DFT results

Task: estimate the HSE06 result for Rb2Pb2BiSb (space group P3m1).
Answer: calculated min. direct gap 0.68 eV and bandgap calculated with spin–orbit coupling (SOC) 0.00 eV

Q: What does r2SCAN give for Au substituting for Si in barium silicide (space group P4_332) (site fraction 1/16) (remark: doubtful)?
A: The substitution energy E_sub is -0.9 eV.

Task: estimate the r2SCAN result for La3N2S (space group P-3m1).
Answer: volume per atom 21 Å3/atom

Q: What does r2SCAN give for Cs2AgF3 (space group C2/c)?
A: The volume per atom is 25 Å3/atom.

Q: What does PBEsol give for Bi2Ba3 (space group P-3m1)?
A: The frequency of the lowest Γ-point optical mode (negative values denote imaginary frequencies) is 48.59 cm^-1.

Task: estimate the r2SCAN result for InRhSr2Ba (space group P4/mmm).
Answer: reflectance at 450 nm 35 %, reflectance at 550 nm 40 %, reflectance at 633 nm 45 % and reflectance at 650 nm 46 %

Task: estimate the OFR2 result for Ga3PSb2 (space group P3m1) (+3% shear strain between [0001] and [11-20]).
Answer: electronic density of states near the Fermi level (within about 0.2 eV) 0.041 states/eV per atom

Task: estimate the r2SCAN result for InPdSr (space group P-62m).
Answer: B0 58 GPa

Q: What does r2SCAN shifted to the HSE06 gap give for PdZnTl2F6 (space group P4/mmm)?
A: The n(0) is 1.90, the high-frequency dielectric constant is 3.61, the index of refraction n for 589 nm light is 1.97, the long-wavelength birefringence is 0.121, the birefringence value (Δn) at λ = 589 nm is 0.169 and the V-number is 16.

Q: What does r2SCAN give for Ga2In3Au8 (space group C2/m)?
A: The real part of the dielectric function at 633 nm is -22 and the ε2 at 633 nm is 20.

Q: What does r2SCAN give for Pd6TiTe (space group P4/mmm)?
A: The zz component of the Ti electric-field-gradient tensor in its principal axis system is 0.29 ×10²¹ V/m², the Ti quadrupolar asymmetry parameter ηQ is 0.00, the size of the Ti NMR quadrupolar coupling CQ is 1.71 MHz, the highest-frequency Ti NQR line is 0.366 MHz, the zz component of the Te electric-field-gradient tensor in its principal axis system is 6.03 ×10²¹ V/m² and the Te quadrupolar asymmetry parameter ηQ is 0.00.

Task: estimate the Meep, on r2SCAN result for A-site-ordered perovskite Mn4Cu3TmO12.
Answer: wire-grid polarizer extinction ratio at 193 nm 16.4 dB and wire-grid transmittance T at λ = 193 nm 31 %

Q: What does r2SCAN give for LiK2BS3 (space group C2)?
A: The volume per atom is 24 Å3/atom.

Q: What does r2SCAN give for Mo3IrBiO12(001) (space group P2_1/c) (on: cation)?
A: The energy of adsorption of H2O at a metal or metalloid ion site is -1.67 eV, the energy of adsorption of NH3 at a metal or metalloid ion site is -2.58 eV and the ΔΔE_ads(H2O − NH3) at a metal/metalloid ion site is 0.91 eV.

Task: estimate the PBEsol result for gadolinium orthovanadate (space group I4_1/amd) ((100) biaxial strain, ε∥ = +1.5%, ε⊥ = 0).
Answer: magnetic moment 1.2 μB per atom

Task: estimate the r2SCAN result for Zr8Ag (space group I4/mmm).
Answer: reflectance at 450 nm 53 %, reflectance at 550 nm 53 %, reflectance at 633 nm 58 % and reflectance at 650 nm 59 %